BaSn5 (P6/mmm) by MACE-MPA-0 (machine-learned potential) => cell volume V (6 atoms) 192.9 Å³, volume per atom 32.15 Å³
TiAu6Pb (C2/m, No. 12) by optPBE-vdW => cell volume V (16 atoms) 319.6 Å³
Sc2Ta3Ir5 (P2/m, No. 10) by r2SCAN => cell volume V 161.8 Å³, number of formula units Z 1, volume per atom 16.18 Å³
HgSn4Br8 (C2/m, No. 12) by r2SCAN+rVV10 => cell volume V (26 atoms) 892.3 Å³, volume per atom 34.32 Å³